HSE run on Sc6SnSi2Te3 [C2/m] finished: theoretical band gap = 0.00 eV
WC run on tetragonal PbGe7 [P-4m2] finished: theoretical band gap = 0.00 eV
r²SCAN run on monoclinic Al5Zn2Sc4 [P2/m] finished: theoretical band gap = 0.00 eV
HSE run on orthorhombic GaONH2 [Pmm2] finished: theoretical band gap = 4.28 eV
GW (G0W0 from r2SCAN) run on monoclinic PtSrAs2O8 [C2/m] finished: theoretical band gap = 3.78 eV
HSE run on Sr2Hf3S8 [C2/m] finished: theoretical band gap = 2.59 eV
GGA-PBEsol run on trigonal Sn6Au3Pd [P3m1], ε_biax = -0.8% in the (0001) plane finished: theoretical band gap = 0.00 eV
HSE run on orthorhombic InBa2SbTe5 [Pnma] finished: theoretical band gap = 1.23 eV